DFT results

RhZn2Ga (P63/mmc), (0001) surface, 7.9 Å film by r2SCAN => mean nearest-neighbor separation 2.490 Å, slab thickness between the outermost nuclei 6.282 Å, minimum interatomic distance 2.439 Å
MgZn2WN4 (I-42m) by r²SCAN shifted to the HSE06 gap => n⊥c (λ = 589 nm) 2.45, nc(589 nm) 2.56
half-Heusler TiCoSb (F-43m) by r2SCAN => mean atomic volume 16.7 A^3/atom
Hf3Rh4Zn (P4/mmm) by r2SCAN => N_5d(EF) of Hf in states/(eV·Hf atom) 0.56, N_4d(EF) of Rh in states/(eV·Rh atom) 0.55, N_3d(EF) of Zn in states/(eV·Zn atom) 0.006
ordered NiGa0.75Al0.25 (R3) by r2SCAN => mean atomic volume 12.2 A^3/atom
KRhHF6 (P1) by r²SCAN shifted to the HSE06 gap => RI (long-wavelength limit) 1.61, high-frequency dielectric constant 2.59, 589 nm refractive index 1.68, zero-frequency electronic birefringence Δn(0) 0.138, birefringence at 589 nm 0.179, lowest photon energy with direct absorption coefficient α_dir ≥ 1 μm⁻¹ 2.39 eV
La3Th3Si4 (Amm2), (001) surface by r2SCAN => E_surf 1.14 J m⁻²
BaPt3 (R-3m), -4.5% uniaxial strain along [11-20] by r2SCAN => lowest optical phonon frequency at Γ (imaginary shown as negative) 34.45 cm-1
Ba2Ni3O8 (C2/m) by r²SCAN+U => shear elastic modulus 40.3 GPa, Young's modulus of elasticity 109 GPa, Poisson's ratio 0.35, D_calc 5.65 g/cc, bulk modulus (K) 119 GPa, Ranganathan–Ostoja-Starzewski anisotropy index 2.2
orthorhombic Ca3GeO(121) with an orthorhombic BaTiO3(010) overlayer by r²SCAN+rVV10 => interfacial work of separation 1.13 J m⁻², shortest interatomic distance across the interface 2.11 Å
TiNb4In (Cmmm) by r2SCAN (remark: the magnetic order is undecided) => magnetization M 0.00 μB/atom
tetragonal Cu2CdSiTe4(001) with a pyrite-type PdAs2(100) overlayer by r²SCAN+rVV10 (remark: this method failed a lab check: work of separation) => interfacial work of separation 0.79 J m⁻²
Hf2GaSi (P21/m) by r2SCAN (remark: metallic, and in good metals electrons carry most of the heat) => electronic contribution to the thermal conductivity at 300 K (Wiedemann–Franz law) 37 W m-1 K-1, bulk modulus divided by modulus of rigidity 1.60, longitudinal elastic wave velocity (vl) 4.99 km/s, transverse wave speed cT 2.91 km/s, mean acoustic wave velocity 3.23 km/s, T_Debye 369 K, minimal lattice thermal conductivity (k_min) 0.89 W m-1 K-1
crystalline HfYN2 in contact with HfO2, interfacial oxygen 4.5 nm⁻² by r2SCAN (remark: a learned potential made the glass; this method failed its lab check) => effective work function (EWF) 3.984 eV
K2PdCl2F4 (I4/mmm) by r2SCAN => E_f -1.99 eV/atom
Mg2Ni3O8 (P63mc) by r²SCAN+U => average volume of magnesium atoms by Bader partitioning 4.8 Å3, average volume of nickel atoms by Bader partitioning 6.7 Å3, average volume of oxygen atoms by Bader partitioning 12.1 Å3
tetragonal LaOBr(001)/cubic GaN(110) interface by r²SCAN+rVV10 with HSE06 band edges => valence band discontinuity ΔEv (positive if higher in LaOBr) -1.47 eV, conduction band discontinuity ΔEc (positive if higher in LaOBr) 0.546 eV
Ca2CrO3Br (P4/nmm) by rVV10 (remark: not the ground state) => lowest optical phonon frequency at Γ (imaginary shown as negative) -33.95 cm-1
Pd (I4/mmm) by r2SCAN => reflectivity for light of wavelength 450 nm 65 %, reflectivity for light of wavelength 550 nm 71 %, reflectivity for light of wavelength 633 nm 76 %, reflectivity for light of wavelength 650 nm 77 %
CsIrTeO6 (Imma) by r2SCAN => ΔE_hull 3 meV/atom, cohesive energy per atom 4.20 eV/atom, D_calc 6.94 g/cc, heat of formation with spin-orbit effects included -1.199 eV/atom
KNa2Ag3SbP (R3m) by rev-vdW-DF2 => electron band mass 0.22 m0
Ca3Al2Ge2 (C2/m) by r2SCAN => reflectivity for light of wavelength 450 nm 45 %, reflectivity for light of wavelength 550 nm 42 %, reflectivity for light of wavelength 633 nm 47 %, reflectivity for light of wavelength 650 nm 48 %
Pb(001) on MoB2(10−14) (rhombohedral MoB2 structure) by r²SCAN+rVV10 => interfacial work of separation 1.53 J m⁻², work of adhesion (capped at twice the metal surface energy) 0.93 J m⁻², contact angle (CA) 0 degrees, interfacial separation 2.21 Å
FeRh4Zn2Sn (P4/mmm) by r2SCAN => electric field gradient Vzz at Fe 0.39 ×10²¹ V/m², quadrupole asymmetry parameter for iron 0.00, electric field gradient Vzz at Rh 0.66 ×10²¹ V/m², quadrupole asymmetry parameter for rhodium 0.55, electric field gradient Vzz at Sn 0.54 ×10²¹ V/m², quadrupole asymmetry parameter for tin 0.00